First-principles data

compound, symmetry, case, method, remark, max. power factor/τ (T = 300 K) [×10¹⁰ W/(m K² s)], max. power factor/τ (T = 600 K) [×10¹⁰ W/(m K² s)], max. power factor/τ (T = 900 K) [×10¹⁰ W/(m K² s)]
TmBi₂O₄Cl, P4/mmm, holes, HSE, -, 10, 32, 50
Ba₂SnTe₂S₂, P2₁/m, electrons, r2SCAN+SOC, "The undoped crystal's own electrons and holes change the coefficient by 10 μV/K or more up to 10¹⁸ per cm³ at 900 K, and the second set's often at heavier doping and lower temperature too. Those values hang on the gap, and on giving electrons and holes the same relaxation time. r2SCAN usually makes a gap too narrow. HSE06 gives these bands a gap of 1.30 eV", 6.0, 20, 37